ensemble Monte Carlo (on r²SCAN's valleys corrected by HSE06) gives zinc-blende GaP (F4̄3m) (bands: hse06, direction: fastest, kelvin: 300, field: 100, length: 50) an electron mobility along the field by Monte Carlo of 370 cm²/(V s).